Simulation summary

cubic Cd7HgTe8 in F-43m, holes
functional: HSE06 with spin–orbit coupling
Seebeck coefficient at 600 K and a carrier concentration of 1e+18 cm⁻³: 552 uV/K
Seebeck coefficient at 600 K and a carrier concentration of 1e+19 cm⁻³: 355 uV/K
Seebeck coefficient at 600 K and a carrier concentration of 1e+20 cm⁻³: 172 uV/K
Seebeck coefficient at 600 K and a carrier concentration of 1e+21 cm⁻³: 53 uV/K